First-principles data

We ran r²SCAN on CaBe2P2 (P-3m1) and found that its G-modulus is 66 GPa and its E-modulus is 157 GPa.
We ran r2SCAN+rVV10 on RbIn5S8 (C2/m) and found that its G-modulus is 18 GPa and its E-modulus is 48 GPa.
When GdNi2As2 (I4/mmm) is calculated with r²SCAN, the G-modulus is 47.0 GPa, the E-modulus is 125 GPa, the Poisson's coefficient ν is 0.33, the ρ is 8.77 g/cm^3, the bulk modulus under hydrostatic loading is 123 GPa and the Ranganathan–Ostoja-Starzewski anisotropy index is 1.0.
When CuAsTe (Pnma) is calculated with r2SCAN+rVV10, the G-modulus is 23 GPa and the E-modulus is 61 GPa.